Formula & Symmetry & System & Functional & Remark & Result \\
\hline
Ac2 Cr1 Fe1 O6 & P4/mmm & - & r²SCAN+U & - & main component Vzz of the EFG tensor at Fe -1.57 ×10²¹ V/m²; EFG asymmetry (Fe) 0.02; main component Vzz of the EFG tensor at Cr 0.95 ×10²¹ V/m²; EFG asymmetry (Cr) 0.01; modulus of the chromium nuclear quadrupole coupling e²Qq/h 3.44 MHz; Cr NQR frequency ν_NQR (highest line) 1.72 MHz \\
As1 Be2 P3 Sn2 & C2 & - & r2SCAN meta-GGA & - & volume per atom 20.5 A^3/atom \\
As2 Ge3 Se6 & R-3m & (0001) slab & r²SCAN+rVV10 & the crystal distorts in a learned potential & surface electron affinity at the semilocal level 4.44 eV; surface ionisation potential from a semi-local functional 4.84 eV \\
BaSr3Ga2Nb2O12 & Ibam & (021) surface & r2SCAN meta-GGA & - & surface energy γ 1.25 J/m^2 \\